Q: What does DFT-HSE06 give for Zn2GaAl3O8 (space group R-3m) (+2.4% biaxial strain in the (0001) plane, other dimensions held)?
A: The calculated smallest direct gap is 5.101 eV.

Task: estimate the DFT-r2SCAN result for NaCaPuF6 (space group P3).
Answer: energy of formation -3.93 eV per atom

Q: What does DFT-r2SCAN give for Mo3Mn3B8 (space group Pmm2)?
A: The states at the Fermi level is 0.34 per eV per atom.

Q: What does r2SCAN+rVV10 give for Ga2ZrBr4Cl2 (space group C2/m)?
A: The energy above hull is 65 meV/atom, the cohesive energy is 3.54 eV/atom and the density is 3.81 g/cm³.

Q: What does DFT-r2SCAN give for Y4GeSe2S (space group P2/m)?
A: The elastic constant (C11) is 146 GPa, the elastic constant (C12) is 40.2 GPa, the elastic constant (C13) is 54.8 GPa, the elastic constant (C22) is 147 GPa, the elastic constant (C23) is 55.3 GPa and the elastic constant (C33) is 129 GPa.

Q: What does DFT-r2SCAN give for NbNi6Zn5 (space group P2/m) (remark: metallic, and in good metals electrons carry most of the heat)?
A: The bulk over shear modulus is 3.04, the longitudinal sound speed is 5.32 km/s, the transverse sound speed is 2.55 km/s, the mean sound speed is 2.86 km/s, the Debye temperature is 372 K and the minimum lattice thermal conductivity is 1.1 W/(m K).

Q: What does GW (G0W0 from r2SCAN) give for WMo2Se2S4 (space group P3m1)?
A: The calculated least direct gap is 1.29 eV, the quasiparticle weight at valence top is 0.75, the quasiparticle weight at conduction bottom is 0.74, the calculated band gap with spin-orbit coupling is 1.21 eV and the calculated least direct gap with spin-orbit coupling is 1.21 eV.

Q: What does r2SCAN+rVV10 and r2SCAN give for ZnBeTe2 (space group Pmn21)?
A: The electron Frohlich coupling is 0.416, the electron polaron binding is 14 meV, the electron polaron mass is 0.43 m_e, the hole Frohlich coupling is 0.401, the hole polaron binding is 14 meV and the mean longitudinal polar phonon is 34 meV.

Q: What does DFT-r2SCAN give for Sc4HfN4 (space group I4/m)?
A: The reflectance (450 nm) is 21 %, the reflectance (550 nm) is 31 %, the reflectance (633 nm) is 48 % and the reflectance (650 nm) is 50 %.

Q: What does DFT-r2SCAN give for Ti4RhIr (space group C2/m)?
A: The colour CIELAB (L*) is 82, the colour CIELAB (a*) is -3, the colour CIELAB (b*) is 5 and the colour CIELAB (C*) is 6.

Task: estimate the DFT-r2SCAN result for dichromium carbide (space group Pbcn).
Answer: elastic constant (C44) 104 GPa, elastic constant (C55) 140 GPa and elastic constant (C66) 92.8 GPa

Q: What does r2SCAN+U give for Cs2PuO2Br4 (space group P21/c)?
A: The electrons per atom (filled shells, Cs 5p) is 6.0, the band centre from the valence band top (filled shells, Cs 5p) is -6.44 eV, the electrons per atom (filled shells, Pu 6d) is 1.7, the band centre from the valence band top (filled shells, Pu 6d) is -3.02 eV, the electrons per atom (filled shells, Pu 5f) is 4.9 and the band centre from the valence band top (filled shells, Pu 5f) is -2.27 eV.